DFT results

InBAs₂ (space group R3m); DFT (PBEsol); unit cell volume (hexagonal axes) 244.3 Å³; number of formula units Z 3
SnTe₃ (space group R3̄m); DFT (r2SCAN); unit cell volume (hexagonal axes, Z = 3) 378.4 Å³
Sb₂Ga₂P₃As (space group Pm); DFT (PBE); unit cell volume 224.9 Å³; number of formula units Z 1
buetschliite (K₂CaC₂O₆); PBE+D3; unit cell volume (hexagonal axes, 33 atoms) 465.5 Å³